Crystal  Symmetry  Functional  Isochoric molar heat capacity at 50 K [J/(mol K)]  Isochoric molar heat capacity at 100 K [J/(mol K)]  Isochoric molar heat capacity at 200 K [J/(mol K)]  Isochoric molar heat capacity at 298 K [J/(mol K)]  Isochoric molar heat capacity at 600 K [J/(mol K)]  Isochoric molar heat capacity at 1000 K [J/(mol K)]
CuAg5F8  I-4, tetragonal  DFT (r2SCAN)  125  216  295  322  342  346
V2MnO5  Cmcm, orthorhombic  r2SCAN+U  13.6  52.8  116.8  150.4  184.0  193.6